Calculated properties

Task: estimate the r²SCAN result for ZnPd₂Sc (#123).
Answer: energy above hull 25 meV/atom, cohesive energy 4.21 eV/atom, states at Fermi level 0.29 per eV per atom, unenhanced Sommerfeld coefficient 2.72 mJ/(mol K²) and density 8.47 g/cm³

Task: estimate the r²SCAN result for AlInPd₂Ni₂Ti₂ (#115).
Answer: energy above hull 61 meV/atom, cohesive energy 4.67 eV/atom, states at Fermi level 0.79 per eV per atom, unenhanced Sommerfeld coefficient 14.88 mJ/(mol K²) and density 8.11 g/cm³

Task: estimate the r²SCAN result for Al₃Mn₄Cr (#123).
Answer: energy above hull 40 meV/atom, cohesive energy 3.61 eV/atom, states at Fermi level 0.54 per eV per atom, unenhanced Sommerfeld coefficient 10.24 mJ/(mol K²) and density 5.32 g/cm³

Q: What does r²SCAN give for MgHf3Zr2N6 (C2/m)?
A: The energy above hull is 28 meV/atom, the cohesive energy is 6.92 eV/atom, the states at Fermi level is 0.18 per eV per atom, the unenhanced Sommerfeld coefficient is 5.2 mJ/(mol K²), the density is 9.85 g/cm³ and the formation energy with spin-orbit coupling is -1.843 eV/atom.

Task: estimate the r²SCAN result for YbNiC2 (Amm2).
Answer: energy above hull 0.0 meV/atom, cohesive energy 5.84 eV/atom, states at Fermi level 1.19 per eV per atom, unenhanced Sommerfeld coefficient 11.28 mJ/(mol K²), density 8.91 g/cm³ and formation energy with spin-orbit coupling -0.378 eV/atom

Task: estimate the r²SCAN result for In₅Rh₂La₄ (#10).
Answer: energy above hull 79 meV/atom, cohesive energy 4.19 eV/atom, states at Fermi level 0.59 per eV per atom, unenhanced Sommerfeld coefficient 15.4 mJ/(mol K²) and density 7.42 g/cm³

Task: estimate the r²SCAN result for ordered V₃Sn₀.₂₅Ge₀.₇₅ (#47).
Answer: energy above hull 21 meV/atom, cohesive energy 4.74 eV/atom, states at Fermi level 1.23 per eV per atom, unenhanced Sommerfeld coefficient 11.56 mJ/(mol K²), density 7.17 g/cm³ and formation energy with spin-orbit coupling -0.304 eV/atom

Q: What does r²SCAN give for ordered Hf₀.₅Zr₀.₅Si (#11)?
A: The energy above hull is 2 meV/atom, the cohesive energy is 6.26 eV/atom, the states at Fermi level is 0.21 per eV per atom, the unenhanced Sommerfeld coefficient is 0.98 mJ/(mol K²), the density is 7.82 g/cm³ and the formation energy with spin-orbit coupling is -0.918 eV/atom.

Q: What does r²SCAN give for VCr2Pt9 (P4/mmm)?
A: The energy above hull is 2 meV/atom, the cohesive energy is 5.64 eV/atom, the states at Fermi level is 1.18 per eV per atom, the unenhanced Sommerfeld coefficient is 33.5 mJ/(mol K²), the density is 17.88 g/cm³ and the formation energy with spin-orbit coupling is -0.394 eV/atom.

Q: What does r²SCAN give for Gd3Ru2Ge3 (Cmcm)?
A: The energy above hull is 14 meV/atom, the cohesive energy is 5.31 eV/atom, the states at Fermi level is 0.44 per eV per atom, the unenhanced Sommerfeld coefficient is 8.24 mJ/(mol K²) and the density is 9.02 g/cm³.

Q: What does r²SCAN give for InScGe (#63)?
A: The energy above hull is 133 meV/atom, the cohesive energy is 3.90 eV/atom, the states at Fermi level is 0.33 per eV per atom, the unenhanced Sommerfeld coefficient is 2.31 mJ/(mol K²) and the density is 6.18 g/cm³.

Task: estimate the r²SCAN result for Y2InSn (Amm2).
Answer: energy above hull 18 meV/atom, cohesive energy 4.24 eV/atom, states at Fermi level 0.67 per eV per atom, unenhanced Sommerfeld coefficient 6.36 mJ/(mol K²), density 6.12 g/cm³ and formation energy with spin-orbit coupling -0.768 eV/atom

Q: What does r²SCAN give for Ga₃Rh₂Sr₂ (#12)?
A: The energy above hull is 46 meV/atom, the cohesive energy is 3.94 eV/atom, the states at Fermi level is 0.38 per eV per atom, the unenhanced Sommerfeld coefficient is 6.37 mJ/(mol K²) and the density is 6.56 g/cm³.

Task: estimate the r²SCAN result for Ga₂Ca₆Sb (#71).
Answer: energy above hull 79 meV/atom, cohesive energy 2.86 eV/atom, states at Fermi level 0.46 per eV per atom, unenhanced Sommerfeld coefficient 9.81 mJ/(mol K²), density 3.00 g/cm³ and formation energy with spin-orbit coupling -0.553 eV/atom

Q: What does r²SCAN give for BiIn₃Pd₁₂ (#123)?
A: The energy above hull is 19 meV/atom, the cohesive energy is 4.09 eV/atom, the states at Fermi level is 0.62 per eV per atom, the unenhanced Sommerfeld coefficient is 23.2 mJ/(mol K²), the density is 11.67 g/cm³ and the formation energy with spin-orbit coupling is -0.411 eV/atom.

Q: What does r²SCAN give for BiNi₂Te (#187)?
A: The energy above hull is 34 meV/atom, the cohesive energy is 3.55 eV/atom, the states at Fermi level is 0.63 per eV per atom, the unenhanced Sommerfeld coefficient is 6.00 mJ/(mol K²), the density is 10.07 g/cm³ and the formation energy with spin-orbit coupling is -0.051 eV/atom.